First-principles data

The point defect Sb_Se in ScSbSe₃ [No. 11] (2e site at (0.4, 0.25, 0.16), most favorable growth conditions for the defect) was studied in r²SCAN+rVV10 with HSE06 band edges, where its E_form at the VBM (q = 0) equals 1.23 eV and its E_form at the VBM (q = -1) equals 1.26 eV. Within r²SCAN, the (021) surface of CaSc2O4 [Pmmn] is found to have a γ_surf of 1.1 J/m2. orthorhombic TbPdAl was studied in r²SCAN (remark: metallic, and in good metals electrons carry most of the heat), where its Pugh ratio (K/G) equals 3.02, its P-wave velocity VP equals 4.28 km/s, its transverse elastic wave velocity vt equals 2.05 km/s, its mean acoustic wave velocity equals 2.31 km/s, its ΘD equals 254 K and its minimal lattice thermal conductivity (k_min) equals 0.64 W/(m K). a BaS(100) (Fm-3m)/BN(110) (F-43m) heterostructure was studied in r²SCAN+rVV10 with HSE06 band edges, where its valence-band edge of BaS above that of BN equals 1.66 eV and its conduction-band edge of BaS above that of BN equals -1.06 eV. Cu₃GeS₄ [No. 31] was studied in r²SCAN, where its reflectivity (450 nm) equals 22 %, its reflectivity (550 nm) equals 23 %, its reflectivity (633 nm) equals 18 % and its reflectivity (650 nm) equals 17 %. CaSnN₂ [No. 122] was studied in r²SCAN, where its crystal density equals 4.914 g/cm^3, its mean distance to the closest neighbouring atom equals 2.155 Å, its cell length a equals 5.647 Å, its c lattice constant equals 7.917 Å and its average nearest-neighbor distance at the 4-coordinate Ca site equals 2.403 Å. Li3CuO2 [Ibam] was studied in r²SCAN, where its energy above hull (E_hull) equals 22 meV per atom, its crystal binding energy relative to isolated atoms equals 4.01 eV per atom and its crystal density equals 3.53 g/cm^3. Electrons in C3H4LiN7O [P-1] was studied in r²SCAN with spin–orbit coupling, where its absolute Seebeck coefficient S(T = 600 K) at doping level N = 1e+18 cm⁻³ equals -659 uV/K, its absolute Seebeck coefficient S(T = 600 K) at doping level N = 1e+19 cm⁻³ equals -461 uV/K, its absolute Seebeck coefficient S(T = 600 K) at doping level N = 1e+20 cm⁻³ equals -265 uV/K and its absolute Seebeck coefficient S(T = 600 K) at doping level N = 1e+21 cm⁻³ equals -79 uV/K. Sr₈Fe₈O₂₃ [No. 139] was studied in r²SCAN+U, where its CIELAB lightness L* equals 54, its CIELAB red-green coordinate a* equals 7, its CIELAB b* (+ yellow, − blue) equals -8 and its C* value in CIELAB color space equals 10. Within PET-OMat-S (machine-learned potential), AgF [P63/mmc] (+2.4% biaxial strain in the (0001) plane) is found to have a lowest zone-centre optic mode frequency (negative when imaginary) of 50.81 cm⁻¹. Within r²SCAN+rVV10, Y₆RhSb₂ [No. 189] is found to have a ħω_p of 1.98 eV, a square root of the mean-square Fermi velocity of 2.93 ×10⁵ m/s, an interconnect figure of merit ρλ of 40.2 ×10⁻¹⁶ Ω m², a smallest principal plasma frequency of 1.42 eV, a largest principal value of ωp of 2.79 eV and a resistivity scaling figure of merit ρλ for the best axis of 22.8 ×10⁻¹⁶ Ω m². Within r²SCAN, BaAcFe₂O₅ [No. 123] is found to have a largest site-resolved magnetic moment of 3.56 μ_B, a saturation magnetic polarisation Js of 0.00 T and an energy change from FM to the most stable non-FM ordering of -184 meV per magnetic atom. Electrons in CuInTe2 [I-42d] was studied in r²SCAN with spin–orbit coupling (remark: The undoped crystal's own electrons and holes change the coefficient by 10 μV/K or more up to 10¹⁸ per cm³ at 600 K and up to 10¹⁹ at 900 K, and the second set's often at heavier doping and lower temperature too. Those values hang on the gap, and on giving electrons and holes the same relaxation time. r2SCAN usually makes a gap too narrow. HSE06 gives these bands a gap of 0.80 eV), where its peak thermoelectric power factor per relaxation time at 300 K equals 7.4 ×10¹⁰ W/(m K² s), its peak thermoelectric power factor per relaxation time at 600 K equals 26 ×10¹⁰ W/(m K² s) and its peak thermoelectric power factor per relaxation time at 900 K equals 49 ×10¹⁰ W/(m K² s). Within optB88-vdW, NbIrCuAl [No. 216] is found to have an enthalpy of formation of -0.5 eV per atom. Within r²SCAN, Mg₃ZnO₄ [No. 166] (at 600 kelvin) is found to have a κL along a of 7.4 W/(m K), a b-direction phonon thermal conductivity kph of 7.4 W/(m K) and a lattice thermal conductivity along the c axis of 4.5 W/(m K). DyNiGe₂ [No. 71] was studied in r²SCAN, where its resistivity × MFP, worst axis equals 29.1 ×10⁻¹⁶ Ω m².